a fit to the RPA's screening (on r2SCAN's bands) predicts that SiBr₂Cl₂ (No. 14) has a screening parameter of 1.22 Å⁻¹.